Simulation summary

crystal	symmetry	system	method	remark	result
TlFeCl$_3$ (thallium iron trichloride)	C2/m, monoclinic	-	r²SCAN+U+rVV10	-	energy above the convex hull 77 meV/atom; density ρ 4.43 g/cm³; ΔH$_f$ (incl. SOC) -1.115 eV per atom
Rb$_3$PbIn$_3$O$_8$	R$\bar{3}$m, rhombohedral	-	DFT (r2SCAN)	-	energy above the convex hull 2 meV/atom; E$_{coh}$ per atom 3.96 eV per atom; density ρ 6.23 g/cm³; ΔH$_f$ (incl. SOC) -1.615 eV per atom
hexagonal Re(10$\bar{1}$0)/cubic Au(110), fit 2	-	-	r²SCAN+rVV10	-	work of separation 3.39 J/m^2; shortest distance across the interface 2.67 Å; work function difference (Re minus Au) -0.209 eV
TaTi$_3$C$_2$Si$_2$	Pmm2, orthorhombic	pressurized to 9 GPa	MACE-MPA-0 (machine-learned potential)	-	average volume per atom 13 A^3/atom
Ni$_5$CoS$_4$	C2, monoclinic	(11$\bar{1}$) slab, NM calculation	DFT (PBEsol)	-	surface energy 1.0 J/m^2
BaZnAsH	P4/nmm, tetragonal	-	r²SCAN+rVV10	-	largest longitudinal-mode acousto-optic figure of merit 19.54 10⁻¹⁵ s³/kg; maximum n⁷p²/(ρv) for Brillouin scattering 612 10⁻⁹ m² s/kg; dn_avg/dP 8.84 10⁻³ per GPa; highest photoelastic stress coefficient 22.69 per TPa
MnPt$_5$	Cmmm, orthorhombic	-	r²SCAN+rVV10	-	magnetization M 0.9 μB/atom
TiIrRhPb	I-4m2	-	hybrid DFT (HSE06)	-	lowest zone-centre optic mode frequency (negative when imaginary) 119.8 cm^-1
Ba$_5$SrTi$_4$O$_{14}$	Amm2, orthorhombic	-	PET-OMat-S (machine-learned potential)	-	average volume per atom 14 A^3/atom
Ca$_3$ZnIn$_2$	Cmmm, orthorhombic	-	DFT (r2SCAN)	-	C$_{44}$ 38.8 GPa; C$_{55}$ 39.6 GPa; C$_{66}$ 4.7 GPa
ZnAs2O4	P21/c	at 300 K	r²SCAN+rVV10	-	phonon frequency below which 50% of the heat is carried for a grain size of 100 nm 53 cm^-1; phonon frequency below which 90% of the heat is carried for a grain size of 100 nm 195 cm^-1
monolayer phosphorene on TiN(100)	-	-	r²SCAN+rVV10 with HSE06 band edges	this method failed a lab check: a barrier's change between two contacts, against spectra	φ$_{Bn}$ 0.180 eV; φ$_{Bp}$ 1.34 eV
hexagonal C(0001)/monoclinic SrGa$_4$O$_7$(110) Schottky contact	-	-	r²SCAN+rVV10 with HSE06 band edges	this method failed a lab check: a barrier's change between two metals on one substrate	φ$_{Bn}$ 1.77 eV; φ$_{Bp}$ 2.61 eV
Y$_2$CF$_2$	P$\bar{3}$m1, trigonal	(0001) slab	DFT (r2SCAN)	-	surface ionisation energy 4.1 eV
CrTaSe$_4$	P2/m, monoclinic	-	r²SCAN+rVV10	-	main component V$_{zz}$ of the EFG tensor at Cr 2.37 ×10²¹ V/m²; EFG asymmetry parameter η at the Cr site 0.79; magnitude of C$_Q$(Cr) 8.60 MHz; highest zero-field quadrupole resonance frequency of the Cr nuclei 4.73 MHz; main component V$_{zz}$ of the EFG tensor at Ta 12.9 ×10²¹ V/m²; EFG asymmetry parameter η at the Ta site 0.99
YAg$_2$Zn$_3$	P6/mmm, hexagonal	-	DFT (r2SCAN)	-	free-carrier plasma energy without interband screening 5.38 eV; unscreened plasma energy (minimum over polarisation directions) 4.98 eV; lowest volume plasmon energy E$_p$ 10.28 eV; quasi-static Q$_{LSPR}$ (−ε$_1$/ε$_2$) at 633 nm 0.85; α$_s$ (opaque sample) 33 %; visible light transmission (VLT) through a 10 nm film 43 %